Computed values

Compound, Symmetry, System, Functional, Remark, Result
plumbic oxide (PbO2), "Fm-3m, cubic", -, r2SCAN, -, shear modulus 31.6 GPa; Young's modulus 89.1 GPa
Rb2Cu2ThSe4, "C2/m, monoclinic", -, r2SCAN+rVV10, -, computed least direct gap 1.03 eV; computed band gap with spin-orbit coupling 1.02 eV
Ag0.5Cu0.5GaSe2, "I-42d, tetragonal", random solid solution, r2SCAN, -, volume 23.3 Å³/atom
Li2Al2GeO6, "C2/m, monoclinic", -, PBEsol, -, hole mass (harmonic mean over directions) 2.027 m_e
Mg4Ir2In5, "P2/m, monoclinic", -, r2SCAN, -, reflectance (450 nm) 65 %; reflectance (550 nm) 71 %; reflectance (633 nm) 72 %; reflectance (650 nm) 72 %
CsTaOI3Br, P1, -, HSE06+D3(BJ), -, mean electron effective mass 1.10 m_e
Pmmn Ag3Sn (001)/P-62m Pd2Ge (11-21) interface, -, -, r2SCAN+rVV10, -, work of separation 1.96 J/m²; shortest distance across 2.72 Å; contact potential -0.48 eV
Y2ZrPt9, "P4/mmm, tetragonal", -, r2SCAN, -, states at the Fermi level per eV per atom of its element (Y 4d) 0.15; states at the Fermi level per eV per atom of its element (Zr 4d) 0.20; states at the Fermi level per eV per atom of its element (Pt 5d) 0.55
BiPdSbO6, "P-31c, trigonal", at T = 600 K, r2SCAN, -, lattice thermal conductivity (a) 4.0 W/(m K); lattice thermal conductivity (b) 4.0 W/(m K); lattice thermal conductivity (c) 2.9 W/(m K)
Rb2Cd2Te2Se, "C2/m, monoclinic", -, r2SCAN+rVV10, -, formation energy -0.94 eV/atom
CsAuMnTe2, "Cmme, orthorhombic", -, HSE06, not the ground state, computed band gap 2.20 eV
Zr3Os3Si2B(10-12) surface, "P-62m, hexagonal", -, r2SCAN, -, surface energy 2.49 J/m2
α-P3N5, C2/c, "(100) surface, ending in N over PN", r2SCAN, -, empty surface states below conduction bottom 0.77 eV; tensile surface stress averaged over directions 1.0 N/m
Sr2UCoO6, Fm-3m, -, PBEsol, doubtful, computed band gap 0.00 eV
KNaNpSe3, P21/m, -, HSE06, -, computed band gap 1.79 eV
AgGe2As3, "Cc, monoclinic", -, r2SCAN + SOC, "The undoped crystal's own electrons and holes change the coefficient by 10 μV/K or more up to 10²⁰ per cm³ at 300 K, up to 10²⁰ at 600 K and up to 10²¹ at 900 K, and the second set's often at heavier doping and lower temperature too. Those values, of which some even have their sign reversed, hang on the overlap, and on giving electrons and holes the same relaxation time. r2SCAN can close a real gap. HSE06 gives these bands no gap", "undoped Seebeck coefficient (best conducting, 300 K) 30 μV/K; undoped Seebeck coefficient (best conducting, 600 K) 22 μV/K; undoped Seebeck coefficient (best conducting, 900 K) -6 μV/K; undoped Seebeck coefficient (second, 300 K) -2 μV/K; undoped Seebeck coefficient (second, 600 K) -9 μV/K; undoped Seebeck coefficient (second, 900 K) -18 μV/K"